Calculated properties

[MPB, on r2SCAN with the gap of HSE06] MgSb2Te4 (R-3m) (remark: the shortest wavelength that was tried): shortest wavelength at which a waveguide's dispersion is anomalous = 1473 nm